V3O4 (space group I41md) | r2SCAN+U | maximal altermagnetic spin-splitting energy: 0.15 eV | average altermagnetic (AM) splitting of opposite-spin bands: 0.033 eV | stabilization energy of the best altermagnetic state over the best non-altermagnetic state: 3.0 meV per magnetic atom
Y2Mn2O3Se2 (space group I4/mmm) | r2SCAN | maximal altermagnetic spin-splitting energy: 1.35 eV | average altermagnetic (AM) splitting of opposite-spin bands: 0.643 eV | stabilization energy of the best altermagnetic state over the best non-altermagnetic state: 0.0 meV per magnetic atom